Mn2Fe3Zn in P4/mmm | DFT-r2SCAN | magnetic moment 2.67 μB per formula unit